{"formula": "Pt₂GaSi(101)", "sg": "Pmn2₁, orthorhombic", "case": "slab: large", "xc": "BEEF-vdW, on RPBE's structures", "energy of adsorption E_ad of oxygen at the BEEF-vdW level [eV]": -0.36, "ΔE_CO* (BEEF-vdW) [eV]": -0.57, "BEEF-vdW adsorption energy of O relative to that of CO [eV]": 0.21}